Computed values

When NaFe4N4 (P-3m1) is calculated with r2SCAN meta-GGA, the unit cell volume is 102.2 Å³ and the number of atoms in the cell is 9.
When RbK2VSe4 (I-42m) is calculated with r2SCAN+rVV10, the cell volume V is 501.8 Å³, the number of formula units Z is 2 and the volume per atom is 31.36 Å³.
We ran SevenNet-l3i5 (machine-learned potential) on Y2Pt4PbGa (P-3m1) and found that its cell volume V (Z = 1) is 163.0 Å³.
We ran r2SCAN+D4 on GeSbH4Cl3 (R3m) and found that its unit cell volume (hexagonal axes, Z = 3) is 642.9 Å³.
We ran GGA-PBEsol on Y2PTe (C2/m) and found that its conventional cell volume is 199.3 Å³, its number of atoms in the cell is 8 and its volume per atom is 24.92 Å³.
We ran r2SCAN meta-GGA on Tb2B (R-3m) and found that its volume of the conventional unit cell (hexagonal axes) is 226.1 Å³ and its number of atoms in the cell is 9.
When bismuth phosphate (Cmmm) is calculated with MACE-MPA-0 (machine-learned potential), the volume of the unit cell is 145.1 Å³ and the number of atoms in the cell is 12.
When Zr2NbSe6 (C2/m) is calculated with rVV10, the unit cell volume is 457.4 Å³ and the number of atoms in the cell is 18.
When Ba2Cu3O2Se2 (I4/mmm) is calculated with r2SCAN meta-GGA, the unit cell volume (18 atoms) is 331.4 Å³.
When Mg2NiSi (P63/mmc) is calculated with GGA-PBEsol, the volume of the unit cell (Z = 2) is 123.7 Å³.
When Ta3Nb2Ag (P4/mmm) is calculated with AM05, the unit cell volume is 105.0 Å³ and the number of formula units Z is 1.
We ran PET-OMAD-S (machine-learned potential) on CsLiAg2Br4 (I222) and found that its volume of the unit cell is 493.9 Å³, its number of formula units Z is 2 and its volume per atom is 30.87 Å³.
When BaCd2MnTe4 (P3121) is calculated with r2SCAN+rVV10, the cell volume is 846.7 Å³ and the number of formula units Z is 3.
We ran r2SCAN+D4 on wurtzite GaP (P63mc) and found that its cell volume V (4 atoms) is 80.04 Å³.
When BaCuCoF6 (C2) is calculated with GGA-PBEsol, the unit cell volume is 276.4 Å³, the number of atoms in the cell is 18 and the volume per atom is 15.36 Å³.
We ran GGA-PBEsol on LiInZrSe3 (P21/m) and found that its cell volume is 285.2 Å³ and its number of formula units Z is 2.